La6InSb2Te3 (space group C2/m)
functional: r2SCAN+rVV10
remark: metallic, and in good metals electrons carry most of the heat
B/G ratio: 1.93
P-wave velocity VP: 3.85 km/s
shear-wave speed cs: 2.13 km/s
mean sound speed: 2.38 km/s
θ_Debye: 217 K
minimum lattice contribution to the thermal conductivity: 0.43 W/m-K

TiHf2Te6 (space group P-3m1)
functional: r2SCAN+D3(BJ)
heat of formation: -0.92 eV atom⁻¹

(1 1 0)-oriented Zr8N3O2 surface (space group C2/m), 5.5 Å thick
functional: vdW-DF3-opt2
remark: doubtful: it includes the strain energy of another functional's geometry
surface energy per unit area: 1.99 J/m^2

VY2O5 (space group C2/c)
functional: r2SCAN+U
atomic volume: 14.0 A^3/atom

lanthanum magnesium pentaborate (space group P21/c)
functional: DFT-r2SCAN
rigidity modulus: 79.6 GPa
modulus of elasticity: 204 GPa
Poisson coefficient: 0.28
ρ: 3.94 g cm⁻³
bulk modulus B: 152 GPa
universal anisotropic index: 0.61

indium monoselenide (space group C2/m), ε_biax = -1.5% in the (100) plane
functional: r2SCAN+D3(BJ)
remark: doubtful: it relaxed to a cell whose proportions differ from the given one's by over 8%
atomic volume: 26.2 A^3/atom

Al2In2NAs3 (space group Pmm2), +1% uniaxial deformation along [001]
functional: GFN1-xTB (tight binding)
remark: doubtful: it relaxed to a cell whose proportions differ from the given one's by over 8%
strain energy Es: 0.094 meV per atom
uniaxial stress σ (positive in tension): 0.154 GPa

Ta(110) contact to Sr2TiO4(001)
functional: r2SCAN+rVV10 with HSE06 band edges
remark: this method failed a lab check: a barrier's change between two metals on one substrate
n-type Schottky barrier height: -0.09 eV
p-type Schottky barrier height: 3.63 eV

W3V4Ta (space group Pmmm)
functional: DFT-r2SCAN
CIELAB lightness L*: 79
CIELAB a* (+ red, − green): -1
CIELAB b* (+ yellow, − blue): 1
metric chroma C*ab: 1

SnRbCsSe2S (space group C2/m), 119Sn Mössbauer resonance
functional: r2SCAN+rVV10
Sn isomer shift relative to CaSnO3 or SnO2: 1.42 mm/s
Mössbauer quadrupole splitting of tin: 1.21 mm/s
zz component of the Sn electric-field-gradient tensor in its principal axis system: -12.9 ×10²¹ V/m²
ηQ(Sn): 0.90

Al4V2Ta (space group I4/mmm)
functional: DFT-r2SCAN
relative change in magnetic moment per unit volumetric strain, (dM/M)/(dV/V): 2.06
bulk modulus B: 137 GPa

Fe2RuCuSr2Si4 (space group C222)
functional: DFT-r2SCAN
atomic volume: 17.6 A^3/atom